DFT results

tristrontium uranate (space group P21/c, #14), temperature: 300
functional: HSE06
c-axis lattice thermal conductivity at 300 K from the Boltzmann transport equation with HSE06: 1.58 W/(m·K)

monoclinic WCaSr2O6, temperature: 300
functional: HSE06
c-axis lattice thermal conductivity at 300 K from the Boltzmann transport equation with HSE06: 2.64 W/(m·K)